Simulation summary

tetragonal Al2Au2Ca (space group P4/nmm, #129) / r2SCAN / colour CIELAB (L*): 85 / colour CIELAB (a*): 1 / colour CIELAB (b*): 1 / colour CIELAB (C*): 2
Zr2Cr4Si5 (space group Ibam) / r2SCAN / colour CIELAB (L*): 76 / colour CIELAB (a*): 1 / colour CIELAB (b*): 2 / colour CIELAB (C*): 2
monoclinic CuYSi2 (space group P2_1/m, #11) / r2SCAN / colour CIELAB (L*): 80 / colour CIELAB (a*): 0.00 / colour CIELAB (b*): 4 / colour CIELAB (C*): 4
hexagonal MnTiB4 (space group P6/mmm, #191) / r2SCAN / colour CIELAB (L*): 78 / colour CIELAB (a*): -1 / colour CIELAB (b*): 6 / colour CIELAB (C*): 7
cubic Ag4BaF12 (space group Im-3m, #229) / r2SCAN / colour CIELAB (L*): 92 / colour CIELAB (a*): -7 / colour CIELAB (b*): 19 / colour CIELAB (C*): 21
hexagonal Cu4Mg3Ge2 (space group P-62m, #189) / r2SCAN / colour CIELAB (L*): 84 / colour CIELAB (a*): -3 / colour CIELAB (b*): 11 / colour CIELAB (C*): 11
monoclinic Ir3Ru2Ni (space group C2/m, #12) / r2SCAN / colour CIELAB (L*): 90 / colour CIELAB (a*): 0.00 / colour CIELAB (b*): 2 / colour CIELAB (C*): 2
trigonal Mn3TlS6 (space group P-3m1, #164) / r²SCAN+rVV10 / colour CIELAB (L*): 70 / colour CIELAB (a*): 4 / colour CIELAB (b*): 1 / colour CIELAB (C*): 4
tetragonal Cu4La5P4O4Cl2 (space group I4/mmm, #139) / r2SCAN / colour CIELAB (L*): 66 / colour CIELAB (a*): -8 / colour CIELAB (b*): -5 / colour CIELAB (C*): 9
orthorhombic PtFe3 (space group Pmmm, #47) / r2SCAN / colour CIELAB (L*): 81 / colour CIELAB (a*): -1 / colour CIELAB (b*): 2 / colour CIELAB (C*): 2
orthorhombic Zn7Cu5La (space group Imm2, #44) / r2SCAN / colour CIELAB (L*): 85 / colour CIELAB (a*): -1 / colour CIELAB (b*): 3 / colour CIELAB (C*): 3
monoclinic Ga8Pd3Y3 (space group C2/m, #12) / r2SCAN / colour CIELAB (L*): 81 / colour CIELAB (a*): 0.00 / colour CIELAB (b*): 4 / colour CIELAB (C*): 4
tetragonal Mg2CaSi2 (space group I4/mmm, #139) / r2SCAN / colour CIELAB (L*): 77 / colour CIELAB (a*): -4 / colour CIELAB (b*): 4 / colour CIELAB (C*): 6
tetragonal AlZn4Au3Sr2 (space group P-4m2, #115) / r2SCAN / colour CIELAB (L*): 87 / colour CIELAB (a*): -1 / colour CIELAB (b*): 4 / colour CIELAB (C*): 4
orthorhombic NiTbGe3 (space group Cmmm, #65) / r2SCAN / colour CIELAB (L*): 79 / colour CIELAB (a*): 0.00 / colour CIELAB (b*): 4 / colour CIELAB (C*): 4
Ba3Pt2Au3 (space group Cmcm) / r2SCAN / colour CIELAB (L*): 68 / colour CIELAB (a*): 1 / colour CIELAB (b*): -1 / colour CIELAB (C*): 1